- Ge₂Pt₇V (I4/mmm, No. 139): MS-B86bl (remark: other calculations of this phase find no net moment) net moment 1.32 μB/formula unit